compound  symmetry  method  result
C15H11Br2CuN2O  P-1, no. 2  r2SCAN+rVV10  magnitude of e²qQ/h at the O site 7.98 MHz; highest NQR transition frequency for O 2.36 MHz
CrZr3S6  R-3, no. 148  DFT (r2SCAN)  magnitude of e²qQ/h at the S site 4.84 MHz; highest NQR transition frequency for S 2.69 MHz
ordered Hf0.5Zr0.5O2  I4_1md, no. 109  DFT (r2SCAN)  magnitude of e²qQ/h at the Zr site 25.6 MHz; highest NQR transition frequency for Zr 7.67 MHz
LaNi2GaGe  P4/nmm, no. 129  DFT (r2SCAN)  magnitude of e²qQ/h at the Ga site 12.3 MHz; highest NQR transition frequency for Ga 6.13 MHz; V_zz(Ge) 0.54 ×10²¹ V/m²; electric field gradient asymmetry η at the germanium nucleus 0.00; magnitude of e²qQ/h at the Ge site 2.54 MHz; highest NQR transition frequency for Ge 0.424 MHz
Sr6Ge2ON  P2_1/c, no. 14  r2SCAN+rVV10  magnitude of e²qQ/h at the O site 0.048 MHz; highest NQR transition frequency for O 0.013 MHz; V_zz(N) -0.09 ×10²¹ V/m²; electric field gradient asymmetry η at the nitrogen nucleus 0.38; magnitude of e²qQ/h at the N site 0.042 MHz; highest NQR transition frequency for N 0.036 MHz
KGaF4 (potassium tetrafluorogallate)  Cmcm, no. 63  DFT (r2SCAN)  magnitude of e²qQ/h at the Ga site 36.2 MHz; highest NQR transition frequency for Ga 18.1 MHz
Ta4NiGe  I422, no. 97  DFT (r2SCAN)  magnitude of e²qQ/h at the Ni site 14.5 MHz; highest NQR transition frequency for Ni 7.23 MHz; V_zz(Ge) 4.58 ×10²¹ V/m²; electric field gradient asymmetry η at the germanium nucleus 0.00; magnitude of e²qQ/h at the Ge site 21.7 MHz; highest NQR transition frequency for Ge 3.61 MHz
Ca2MnCu3As4  P-4m2, no. 115  DFT (r2SCAN)  magnitude of e²qQ/h at the Mn site 0.544 MHz; highest NQR transition frequency for Mn 0.163 MHz